Calculated properties

Fe2ZnAl (space group P4/mmm) by r2SCAN -> nearest-neighbour Fe–Fe distance 2.58 Å, Zn–Al nearest-neighbor distance 2.58 Å
orthorhombic CoZr$_6$N$_4$ (space group No. 63) by r2SCAN -> Zr–N nearest-neighbor distance 2.24 Å, Co–Zr nearest-neighbor distance 2.55 Å
monoclinic V$_3$CrIr$_6$ (space group No. 11) by r2SCAN -> Cr–Ir nearest-neighbor distance 2.63 Å, V–Ir nearest-neighbor distance 2.63 Å, nearest-neighbour Ir–Ir distance 2.65 Å
triclinic Mo$_2$AlGe$_3$ (space group No. 1) by r2SCAN -> Al–Ge nearest-neighbor distance 2.57 Å, Mo–Ge nearest-neighbor distance 2.58 Å